DFT results

When the (101) facet of Bi2O2Te (#139) (terminated by a half layer of Te, with O beneath, from the bulk band edges) is calculated with HSE06, the CBM depth below vacuum is 4.94 eV.
When Sc6HfIn (#123) is calculated with r2SCAN, the average volume per atom is 23.6 Å³/atom.
When a film of hexagonal BN(0001) on Ge(100), fit 2 is calculated with r²SCAN+rVV10, the W_sep is 0.245 J/m², the d_min (film–substrate) is 3.28 Å and the interfacial dipole energy is -0.294 eV.
We ran MACE-MPA-0+D3(BJ) (machine-learned potential) on In2TeS4 (#12) (under biaxial strain of -0.75% in the (001) plane) and found that its wavenumber of the lowest-lying optical phonon at the Brillouin zone centre (negative if imaginary) is 33.81 cm-1.
We ran r²SCAN+rVV10 on a film of NaBr(100) on CdSiAs2(110), fit 2 and found that its W_sep is 0.256 J/m², its d_min (film–substrate) is 2.50 Å and its interfacial dipole energy is -0.748 eV.
When LiAcMn2H8 (#148) is calculated with HSE06, the theoretical direct gap E_g^dir is 2.34 eV and the theoretical energy gap including spin-orbit interaction is 2.27 eV.
We ran r²SCAN+rVV10 on C17H14Cu2I2NP (#2) and found that its bulk modulus B is 10 GPa.
When K2PdAs2Se6 (#147) is calculated with r²SCAN+rVV10, the m_e* (∥ ab) is 0.75 m_e and the m_e* along c is 5.5 m_e.
We ran r2SCAN on Ti2Li (#139) and found that its DOS near E_F (about ±0.2 eV) is 0.672 states/eV per atom and its average electron speed at the Fermi level is 3.237 10⁵ m/s.
When TaW2Mo (#216) is calculated with r2SCAN, the imaginary part of the interband dielectric function at 3 eV is 22 and the imaginary part of the interband dielectric function at 5 eV is 21.
When Zr3S (#63) is calculated with PBEsol, the total magnetic moment per atom is 0.00 μ_B/atom.
When CB4Cl6O (#160) is calculated with MACE-MPA-0+D3(BJ) (machine-learned potential) (remark: doubtful: it relaxed to a cell whose proportions differ from the given one's by over 8%), the wavenumber of the lowest-lying optical phonon at the Brillouin zone centre (negative if imaginary) is -29.31 cm-1.
We ran r²SCANh on Be2(BO3)(OH) (#61) and found that its theoretical direct gap E_g^dir is 7.47 eV.
When p-type transport in Ba3SiO5 (#140) is calculated with HSE06 with spin–orbit coupling, the thermopower at 600 K for a doping level of 1e+18 cm⁻³ is 794 μV K⁻¹, the thermopower at 600 K for a doping level of 1e+19 cm⁻³ is 595 μV K⁻¹, the thermopower at 600 K for a doping level of 1e+20 cm⁻³ is 397 μV K⁻¹ and the thermopower at 600 K for a doping level of 1e+21 cm⁻³ is 201 μV K⁻¹.
We ran HSE06 on Ba2Cu(PO4)2 (#12) and found that its theoretical E_g is 4.15 eV.
We ran HSEsol on bixbyite In2O3 (Ia-3) (remark: of the electrons alone, at long wavelengths) and found that its refractive index (RI) is 2.01 and its double refraction is 0.000. When it is measured, the refractive index is 2.1.
When a v_Ag center in Ag3BO3 (#167) (atomic chemical potentials pinned by the products of host decomposition) is calculated with r²SCAN with HSE06 band edges (remark: further charges may be stable), the defect formation energy ΔH_D,q (q = 0, E_F = E_V) is 1.18 eV and the defect formation energy ΔH_D,q (q = -1, E_F = E_V) is 1.99 eV.
When Te on Zn's site in Zn2TeS (Cm) (site 2a at 0.23 0 0.75) is calculated with r²SCAN with HSE06 band edges, the unpaired-spin count for q = +2 is 0.00, the unpaired-spin count for q = +1 is 1, the unpaired-spin count for q = 0 is 0.00, the unpaired-spin count for q = -1 is 1 and the unpaired-spin count for q = -2 is 0.00.
We ran HSE06 on Pu2Se3 (#62) and found that its theoretical direct gap E_g^dir is 0.45 eV.
We ran r2SCAN on Ti3Nb3Ge2 (R32) and found that its magnetic moment on the titanium atom is 0.26 Bohr magnetons.
When NdPt2Si2 (#139) is calculated with PBEsol, the total magnetic moment per atom is 0.68 μ_B/atom.
When Sr2NiIrGe2 (#72) is calculated with r²SCAN+rVV10, the Ni 3d electron count per atom (filled states) is 8.9, the E_F-referenced center of mass of the occupied Ni 3d partial DOS is -2.07 eV, the Ir 5d electron count per atom (filled states) is 8.2, the E_F-referenced center of mass of the occupied Ir 5d partial DOS is -3.22 eV, the Ge 4s electron count per atom (filled states) is 1.6 and the E_F-referenced center of mass of the occupied Ge 4s partial DOS is -8.87 eV.
We ran r2SCAN on Ag2GeS3 (#36) and found that its formation energy from the elements is -0.30 eV/atom. Measurements on it find a formation enthalpy of -198 kJ/mol, or -0.342 eV/atom (298 K, EMF).
When Sc9Al3N2 (#164) is calculated with r2SCAN, the average on-site harmonic force constant for scandium is 121 N/m, the average on-site harmonic force constant for aluminum is 85 N/m and the average on-site harmonic force constant for nitrogen is 172 N/m.